B1WC run on ZnAlBS4 (I-4) finished: unit-cell volume = 255.5 Å³, number of formula units Z = 2
r2SCAN run on Ir3Co (R-3m) finished: unit-cell volume (hexagonal axes) = 162.1 Å³, number of formula units Z = 3
LDA run on SnGe2 (C2/m) finished: unit-cell volume = 303.9 Å³, number of atoms in the cell = 12
r2SCAN+rVV10 run on RbTl2ZnCl5 (I4/mcm) finished: unit-cell volume (36 atoms) = 997.2 Å³
MACE-MPA-0 (machine-learned potential) run on KBH4 (P42/nmc) finished: unit-cell volume (Z = 2) = 148.1 Å³, volume per atom = 12.34 Å³
PBEsol+D3(BJ) run on BaZnAsI (R-3m) finished: unit-cell volume (hexagonal axes, 24 atoms) = 704.9 Å³
rVV10 run on CTe2 (Pnma) finished: unit-cell volume = 402.7 Å³, number of formula units Z = 4
PBEsol run on RuCo5Al6 (Cmmm) finished: unit-cell volume = 278.5 Å³, number of atoms in the cell = 24
r2SCAN run on pyrochlore Ho2Sn2O7 finished: unit-cell volume (88 atoms) = 1111 Å³
B3LYP run on Ga3Al2P2Sb3 (R3m) finished: unit-cell volume (hexagonal axes) = 790.1 Å³, number of formula units Z = 3, volume per atom = 26.34 Å³
r2SCAN run on CaLa2Hg3 (P4/mmm) finished: unit-cell volume = 172.4 Å³, number of atoms in the cell = 6, volume per atom = 28.73 Å³
PBEsol run on ZrRh2Ni (P4/mmm) finished: unit-cell volume (4 atoms) = 56.76 Å³
r2SCAN+rVV10 run on CdTe (P-3m1) finished: unit-cell volume = 134.5 Å³, number of formula units Z = 2
MACE-MPA-0 (machine-learned potential) run on Cs2AlGaC4O12 (P-1) finished: unit-cell volume (20 atoms) = 279.1 Å³, volume per atom = 13.95 Å³
MACE-MPA-0 (machine-learned potential) run on HfSi (Cmcm) finished: unit-cell volume = 136.7 Å³, number of formula units Z = 4
OFR2 run on Ru2NiAl3 (P4/mmm) finished: unit-cell volume (6 atoms) = 76.49 Å³, volume per atom = 12.75 Å³